Simulation summary

| Compound | Symmetry | Theory | Result |
|---|---|---|---|
| PtP2S6 | C2 | r2SCAN+rVV10 | average QTAIM charge of Pt 0.53 e; average QTAIM charge of P 1.25 e; average QTAIM charge of S -0.50 e |
| In7Br9 | Pa-3 | r2SCAN+rVV10 | average QTAIM charge of In 0.83 e; average QTAIM charge of Br -0.65 e |
| Sr2Mg3In4Al | P-4m2 | DFT-r2SCAN | average QTAIM charge of Sr 1.35 e; average QTAIM charge of Mg 1.33 e; average QTAIM charge of In -1.69 e; average QTAIM charge of Al 0.09 e |
| SrCu6Sn2 | P4/mmm | DFT-r2SCAN | average QTAIM charge of Sr 1.37 e; average QTAIM charge of Cu -0.09 e; average QTAIM charge of Sn -0.41 e |
| CoTi3S6 | P-31c | DFT-r2SCAN | average QTAIM charge of Co 0.80 e; average QTAIM charge of Ti 1.78 e; average QTAIM charge of S -1.02 e |
| Sr2CuZn2P3 | P63/mmc | DFT-r2SCAN | average QTAIM charge of Sr 1.42 e; average QTAIM charge of Cu -0.06 e; average QTAIM charge of Zn 0.63 e; average QTAIM charge of P -1.35 e |
| Ca3MgAu2 | Immm | DFT-r2SCAN | average QTAIM charge of Ca 1.32 e; average QTAIM charge of Mg 0.48 e; average QTAIM charge of Au -2.22 e |
| La5Sn2Si2 | Cmce | DFT-r2SCAN | average QTAIM charge of La 1.34 e; average QTAIM charge of Sn -1.72 e; average QTAIM charge of Si -1.62 e |